DFT results

At the DFT-r2SCAN level, Ga₂InAu₄ (R-3m, No. 166) shows an E_hull of 71 meV atom⁻¹, a cohesive energy of 3.25 eV/atom, a DOS(EF) of 0.33 per eV per atom, a bare Sommerfeld coefficient of 5.46 mJ/(mol K²), a density of 12.1 g/cm³ and a formation enthalpy with spin-orbit coupling of -0.150 eV/atom.
At the DFT-r2SCAN level, Pd₂Ca₃ (R-3, No. 148) shows a phonon entropy Sph(50 K) of 30.0 J/(mol K), a phonon entropy Sph(100 K) of 82.5 J/(mol K), a phonon entropy Sph(200 K) of 156.5 J/(mol K), a phonon entropy Sph(298 K) of 204.0 J/(mol K), a phonon entropy Sph(600 K) of 289.5 J/(mol K) and a phonon entropy Sph(1000 K) of 353.0 J/(mol K).